DFT results

| crystal | symmetry | theory | result | measured |
|---|---|---|---|---|
| KSO₄ | P-1 | r2SCAN | E_form -1.59 eV atom⁻¹ | formation enthalpy -1918 kJ/mol for K2S2O8, or -1.657 eV/atom (triclinic, 298 K) |
| full-Heusler SnPd₂Lu | - | r2SCAN | lutetium 5d density of states at the Fermi energy per eV per lutetium atom 0.46; lutetium 4f density of states at the Fermi energy per eV per lutetium atom 0.001; palladium 4d density of states at the Fermi energy per eV per palladium atom 0.24; tin 5s density of states at the Fermi energy per eV per tin atom 0.032; tin 5p density of states at the Fermi energy per eV per tin atom 0.49 | - |
| In₃Hf₂Sc | P4/mmm | r2SCAN | magnitude of C_Q(Hf) 1251 MHz; Hf NQR frequency ν_NQR (highest line) 268 MHz | - |
| AuMn₂C | P6₃/mmc | r2SCAN | mean atoms-in-molecules (AIM) charge on Mn 1.03 e; mean atoms-in-molecules (AIM) charge on Au -0.65 e; mean atoms-in-molecules (AIM) charge on C -1.41 e | - |